Simulation summary

QSGW predicts that 1T-hafnium disulphide (space group P-3m1) has a lowest direct quasiparticle bandgap at the QSGW level of 3.19 eV.